Simulation summary

## AlB2-type yttrium diboride [P6/mmm, #191]
DFT-r2SCAN results
(ρλ)_ab: 11.12 10⁻¹⁶ Ω m²
ρλ product along [001]: 15.21 10⁻¹⁶ Ω m²

## F2Hf [I4/mmm, #139]
DFT-PBEsol results
(ρλ)_ab: 23.12 10⁻¹⁶ Ω m²
ρλ product along [001]: 5.222 10⁻¹⁶ Ω m²

## body-centered cubic lithium metal, -1.5% biaxial strain in the (111) plane
DFT-PBE results
(ρλ)_ab: 9.242 10⁻¹⁶ Ω m²
ρλ product along [001]: 9.352 10⁻¹⁶ Ω m²

## IrTa2W [P4/mmm, #123]
DFT-PBEsol results
(ρλ)_ab: 9.849 10⁻¹⁶ Ω m²
ρλ product along [001]: 11.04 10⁻¹⁶ Ω m²
polycrystalline Poisson's ratio ν (Hill average): 0.351
polycrystalline longitudinal sound velocity: 4.603 km/s
shear sound speed (polycrystalline): 2.205 km/s
Debye characteristic temperature from elastic data: 291.6 K

## hcp magnesium [P63/mmc, #194]
DFT-r2SCAN results
(ρλ)_ab: 10.79 10⁻¹⁶ Ω m²
ρλ product along [001]: 9.973 10⁻¹⁶ Ω m²
polycrystalline Poisson's ratio ν (Hill average): 0.258
polycrystalline longitudinal sound velocity: 6.271 km/s
shear sound speed (polycrystalline): 3.583 km/s
Debye characteristic temperature from elastic data: 419.4 K
lab value: Poisson's ratio = 0.291, longitudinal speed of sound = 5.7 km/s (298 K), transverse speed of sound = 3.05 km/s (drawn, annealed), Debye temperature = 320 K (calorimetric, from Cv measurements)

## AlInP2 [R-3m, #166], on the lattice of InGaP2
DFT-r2SCAN results
(ρλ)_ab: 15.26 10⁻¹⁶ Ω m²
ρλ product along [001]: 10.86 10⁻¹⁶ Ω m²

## NbRu2Ti [P4/mmm, #123]
DFT-r2SCAN results
(ρλ)_ab: 9.720 10⁻¹⁶ Ω m²
ρλ product along [001]: 13.79 10⁻¹⁶ Ω m²

## InPd [P-6m2, #187], on the lattice of LiPd
DFT-PBEsol results
(ρλ)_ab: 13.16 10⁻¹⁶ Ω m²
ρλ product along [001]: 7.271 10⁻¹⁶ Ω m²

## B2 cobalt aluminide [Pm-3m, #221], -1.5% biaxial strain in the (001) plane
DFT-PBEsol results
(ρλ)_ab: 18.66 10⁻¹⁶ Ω m²
ρλ product along [001]: 11.66 10⁻¹⁶ Ω m²
total energy per atom referenced to zero strain: 5.497 meV atom⁻¹
average in-plane normal stress (+ tensile, − compressive): -4.848 GPa

## MoRu [R-3m, #166]
DFT-PBEsol results
(ρλ)_ab: 4.122 10⁻¹⁶ Ω m²
ρλ product along [001]: 6.109 10⁻¹⁶ Ω m²

## hexagonal tantalum diboride
DFT-r2SCAN results
(ρλ)_ab: 5.826 10⁻¹⁶ Ω m²
ρλ product along [001]: 5.536 10⁻¹⁶ Ω m²

## rock-salt niobium monocarbide [Fm-3m, #225], +1% biaxial strain in the (001) plane
DFT-PBEsol results
(ρλ)_ab: 7.190 10⁻¹⁶ Ω m²
ρλ product along [001]: 7.211 10⁻¹⁶ Ω m²
total energy per atom referenced to zero strain: 5.433 meV atom⁻¹
average in-plane normal stress (+ tensile, − compressive): 7.595 GPa

## rock-salt yttrium monosulfide [Fm-3m, #225], +0.8% biaxial strain in the (001) plane
DFT-r2SCAN results
(ρλ)_ab: 10.19 10⁻¹⁶ Ω m²
ρλ product along [001]: 9.757 10⁻¹⁶ Ω m²
total energy per atom referenced to zero strain: 2.232 meV atom⁻¹
average in-plane normal stress (+ tensile, − compressive): 2.017 GPa

## Al2RhRu [P4/mmm, #123], 1 + 1 superlattice
DFT-r2SCAN results
(ρλ)_ab: 10.10 10⁻¹⁶ Ω m²
ρλ product along [001]: 11.84 10⁻¹⁶ Ω m²
polycrystalline Poisson's ratio ν (Hill average): 0.260
polycrystalline longitudinal sound velocity: 6.882 km/s
shear sound speed (polycrystalline): 3.920 km/s
Debye characteristic temperature from elastic data: 548.7 K

## Os [P63/mmc], +1.6% biaxial strain in the (0001) plane
optB86b-vdW results
(ρλ)_ab: 6.656 10⁻¹⁶ Ω m²
ρλ product along [001]: 4.400 10⁻¹⁶ Ω m²
total energy per atom referenced to zero strain: 18.98 meV atom⁻¹
average in-plane normal stress (+ tensile, − compressive): 12.60 GPa

## fcc lanthanum, +1% biaxial strain in the (001) plane
DFT-PBE results
(ρλ)_ab: 8.064 10⁻¹⁶ Ω m²
ρλ product along [001]: 8.010 10⁻¹⁶ Ω m²
average in-plane normal stress (+ tensile, − compressive): 0.362 GPa

## CNTi2 [P-6m2, #187]
DFT-PBEsol results
(ρλ)_ab: 21.77 10⁻¹⁶ Ω m²
ρλ product along [001]: 7.398 10⁻¹⁶ Ω m²

## beta′-AuZn, +1% uniaxial strain along [111]
WC results
(ρλ)_ab: 8.154 10⁻¹⁶ Ω m²
ρλ product along [001]: 8.020 10⁻¹⁶ Ω m²

## β-tin [I41/amd, #141], at 8 GPa
PW91 results
(ρλ)_ab: 7.629 10⁻¹⁶ Ω m²
ρλ product along [001]: 8.893 10⁻¹⁶ Ω m²

## CHfN2Ti2 [P3m1, #156]
DFT-PBEsol results
(ρλ)_ab: 8.578 10⁻¹⁶ Ω m²
ρλ product along [001]: 10.52 10⁻¹⁶ Ω m²
polycrystalline Poisson's ratio ν (Hill average): 0.218
polycrystalline longitudinal sound velocity: 7.915 km/s
shear sound speed (polycrystalline): 4.752 km/s
Debye characteristic temperature from elastic data: 720.1 K

## cubic lanthanum dihydride, -1% biaxial strain in the (001) plane
DFT-r2SCAN results
(ρλ)_ab: 16.98 10⁻¹⁶ Ω m²
ρλ product along [001]: 17.67 10⁻¹⁶ Ω m²
total energy per atom referenced to zero strain: 0.896 meV atom⁻¹
average in-plane normal stress (+ tensile, − compressive): -0.948 GPa

## AlN2Nb [P3m1, #156]
DFT-r2SCAN results
(ρλ)_ab: 18.03 10⁻¹⁶ Ω m²
ρλ product along [001]: 14.07 10⁻¹⁶ Ω m²

## Co2RuTa [P4/mmm, #123]
DFT-r2SCAN results
(ρλ)_ab: 7.975 10⁻¹⁶ Ω m²
ρλ product along [001]: 6.147 10⁻¹⁶ Ω m²

## SbAl [I41/amd], on the lattice of TiAl
DFT-PBE results
(ρλ)_ab: 6.071 10⁻¹⁶ Ω m²
ρλ product along [001]: 4.268 10⁻¹⁶ Ω m²